Calculated properties

Formula; Symmetry; Theory; Result
hexagonal LaZr3; No. 187; PBEsol; "cell volume 98.24 Å³; number of atoms in the cell 4; volume per atom 24.56 Å³"
tetragonal GeSi3W2; No. 99; PBE; "cell volume 84.49 Å³; number of formula units Z 1"
MgZnO2; P-6m2; rigid-ion Morse (force field); "cell volume 44.06 Å³; number of atoms in the cell 4"
CeIr2; Fd-3m; PBEsol; "cell volume 426.5 Å³; number of formula units Z 8"